Compound  Symmetry  Case  Functional  Remark  Result
Mg2Pd3As  R-3m  -  r2SCAN  -  bulk modulus B0 120 GPa
YB4  P4/mbm, tetragonal  dilute hafnium replacing yttrium (Hf_{Y})  r2SCAN  with a chemical potential of -3.23 eV for the replaced atom  heat of solution ΔH_sol from the pure element -1.59 eV
Sn6CuAu3Ni2  P-31m, trigonal  P-31m order with 33% unlike pairs  r2SCAN  -  calculated band gap 0.00 eV
NaSr2AcF8  Pmmm  -  r2SCAN  -  hull distance 70 meV/atom; atomisation energy per atom 5.34 eV per atom; ρ 4.84 g/cc; formation energy with SOC -4.067 eV per atom